DFT results

| Formula | Symmetry | Method | Vibrational contribution to the entropy at 50 K [J/(mol K)] | Vibrational contribution to the entropy at 100 K [J/(mol K)] | Vibrational contribution to the entropy at 200 K [J/(mol K)] | Vibrational contribution to the entropy at 298 K [J/(mol K)] | Vibrational contribution to the entropy at 600 K [J/(mol K)] | Vibrational contribution to the entropy at 1000 K [J/(mol K)] |
|---|---|---|---|---|---|---|---|---|
| Tb$_{4}$N$_{2}$Se$_{3}$ | C2/m | r2SCAN | 36.0 | 108.0 | 218.7 | 295.2 | 442.8 | 555.3 |
| LiEuPS$_{4}$ | I4$_{1}$/acd | r2SCAN | 26.6 | 70.7 | 145.6 | 201.6 | 313.6 | 400.4 |
| CdZn4Te4Se | Imm2 | r2SCAN+rVV10 | 71 | 172 | 318 | 413 | 583 | 710 |
| Cr$_{3}$Se$_{3}$S | Cm | r2SCAN | 16.1 | 63.7 | 151.9 | 214.2 | 331.8 | 420.0 |
| MgGaAlTe$_{4}$ | I-4 | r2SCAN+rVV10 | 49.0 | 113.4 | 208.6 | 272.3 | 390.6 | 478.8 |
| Lu$_{7}$YO$_{12}$ | I2$_{1}$2$_{1}$2$_{1}$ | r2SCAN | 32 | 116 | 290 | 436 | 746 | 990 |
| La$_{3}$BiS$_{6}$ | R-3 | r2SCAN+rVV10 | 48 | 130 | 264 | 355 | 523 | 650 |
| Ba$_{2}$SrF$_{6}$ | Immm | r2SCAN | 23.4 | 82.8 | 193.5 | 273.6 | 423.9 | 537.3 |
| Mg3Mo2Al18 | Fd-3m | r2SCAN | 23 | 133 | 386 | 580 | 957 | 1244 |
| TlTmTe$_{2}$ | R-3m | r2SCAN+rVV10 | 47.6 | 101.2 | 165.6 | 204.4 | 273.6 | 324.4 |
| Ba$_{3}$HfF$_{10}$ | Cmcm | r2SCAN | 45 | 130 | 287 | 403 | 631 | 806 |
| KCrP$_{2}$S$_{7}$ | C2 | r2SCAN | 43 | 110 | 227 | 314 | 490 | 625 |
| Cu5O2(AsO4)2 | P-1 | r2SCAN | 31 | 100 | 241 | 357 | 609 | 814 |
| Ca$_{2}$BiTaO$_{6}$ | Cmc2$_{1}$ | r2SCAN | 27 | 75 | 168 | 242 | 396 | 518 |
| Mg2B2O5 | P-1 | r2SCAN | 2.7 | 17.1 | 64.8 | 111.6 | 225.9 | 327.6 |
| Rb$_{2}$TiO$_{3}$ | Cmce | r2SCAN | 27.0 | 70.2 | 136.2 | 183.0 | 276.0 | 349.8 |